ScB5P6 in Amm2 by PBE+D3(BJ) -> cell volume (24 atoms) 372.7 Å³, volume per atom 15.53 Å³
Ag3TaS4 in Pmn2_1, #31 by r2SCAN+rVV10 -> cell volume (Z = 2) 366.1 Å³
Ga5BiP4 in P1 by r2SCAN+rVV10 -> cell volume (80 atoms) 1719 Å³
dicalcium silicate in P2_1/c, #14 by MACE-MPA-0 (machine-learned potential) -> cell volume (Z = 4) 391.8 Å³
MoRhNiAg in P4mm, #99 by PET-OMat-S (machine-learned potential) -> cell volume 57.80 Å³, number of atoms in the cell 4
HfWV2Si4 in Pmm2 by PBEsol -> cell volume (8 atoms) 115.2 Å³, volume per atom 14.39 Å³
rocksalt barium oxide by PET-OMATPES (a learned potential that was trained on r2SCAN), at its own relaxed structure and not DFT's -> cell volume (Z = 4) 169.8 Å³, volume per atom 21.23 Å³
Sr2BiI in R-3m, #166 by r2SCAN -> cell volume (hexagonal axes) 496.1 Å³, number of formula units Z 3
ThTc4Ge2 in Pnnm, #58 by r2SCAN -> cell volume (Z = 2) 238.0 Å³
Y4As2S3 in P-6m2, #187 by LDA -> cell volume 216.2 Å³, number of formula units Z 1
germanium monosulfide in P-6m2, #187 by PBEsol -> cell volume 37.83 Å³, number of formula units Z 1
NiPdSe2 in Pnnm, #58 by MS-B86bl -> cell volume 134.7 Å³, number of atoms in the cell 8
OF2 in P42/mnm by rev-vdW-DF2 -> cell volume (Z = 2) 78.30 Å³
ordered TiTa0.5Nb0.5N2 in Pmm2, #25 by PBEsol -> cell volume (8 atoms) 79.12 Å³, volume per atom 9.890 Å³
In4SnS4 in Pa-3, #205 by HSE06 -> cell volume (Z = 8) 1992 Å³
Y2Lu2O in P4/mmm, #123 by AM05 -> cell volume 112.1 Å³, number of atoms in the cell 5
BaCaAu2P2 in P-3m1, #164 by r2SCAN-L -> cell volume 139.5 Å³, number of formula units Z 1
LaNiSi in I4_1md, #109 by r2SCAN -> cell volume (12 atoms) 245.2 Å³, volume per atom 20.43 Å³
NaCuMnSe2 in Cm, #8 by MACE-MPA-0 (machine-learned potential) -> cell volume 214.7 Å³, number of formula units Z 2, volume per atom 21.47 Å³
V6MoSe14 in R3, #146 by r2SCAN+D4 -> cell volume (hexagonal axes, 63 atoms) 1305 Å³
ordered In0.4Ga0.6N in R3m, #160 by GFN1-xTB (tight binding) -> cell volume (hexagonal axes, 30 atoms) 433.8 Å³
ordered ZnGeSb1.5As0.5 in C2, #5 by HSE06 -> cell volume 431.2 Å³, number of atoms in the cell 16
In4Se3S2 in C2/m, #12 by r2SCAN+rVV10 -> cell volume (Z = 4) 1024 Å³
Rb3AgNa2Li2Te4 in Fmm2 by r2SCAN -> cell volume (48 atoms) 1611 Å³, volume per atom 33.56 Å³